First-principles data

* Pb₂Se₁₁ (P2₁): DEVSIM and ngspice, from AMSET on HSE06's bands RO delay per stage 5.5 ps, ring oscillator energy per stage per cycle 2.57 fJ